We ran DFT (PBEsol) on Si7C5 [P31m, no. 157] and found that its hole effective mass (harmonic mean over directions) is 0.587 m₀, its Voigt–Reuss–Hill shear modulus is 143.1 GPa, its Young's modulus (Voigt–Reuss–Hill average) is 341.2 GPa, its frequency of the highest optical mode at Γ in the computed cell is 800.5 cm⁻¹, its mixing energy relative to Si and C in the P63/mmc structure is -48.35 meV atom⁻¹ and its Hill-averaged Poisson ratio is 0.192. We ran DFT (PBEsol) on Ag2Al2SeS3 [C2, no. 5] and found that its hole effective mass (harmonic mean over directions) is 0.556 m₀, its Voigt–Reuss–Hill shear modulus is 19.87 GPa, its Young's modulus (Voigt–Reuss–Hill average) is 54.48 GPa, its frequency of the highest optical mode at Γ in the computed cell is 430.9 cm⁻¹, its Hill-averaged Poisson ratio is 0.371 and its speed of sound (longitudinal, polycrystalline) is 4.745 km/s. We ran r2SCAN meta-GGA on B4CO4 [I-4, no. 82] and found that its hole effective mass (harmonic mean over directions) is 1.694 m₀. When Sc4Se4TeS [C2/m, no. 12] is calculated with r²SCAN+rVV10, the hole effective mass (harmonic mean over directions) is 0.341 m₀. We ran r2SCAN meta-GGA on Ac4Cu4O4Se3S [I4mm, no. 107] and found that its hole effective mass (harmonic mean over directions) is 0.692 m₀ and its excess enthalpy over a mechanical mixture of P4/nmm AcCuOS and P4/nmm AcCuOSe is -1.238 meV atom⁻¹. When C6Al2Cl10N2S4 [P-1] (at 1.5 GPa) is calculated with r²SCAN+D3(BJ), the hole effective mass (harmonic mean over directions) is 3.134 m₀. When Mg2SeTe [P4/mmm, no. 123] is calculated with MGGAC (remark: doubtful), the hole effective mass (harmonic mean over directions) is 0.466 m₀. When Hg2SiGeO6 [R-3, no. 148] is calculated with PBEsol+D3, the hole effective mass (harmonic mean over directions) is 2.079 m₀.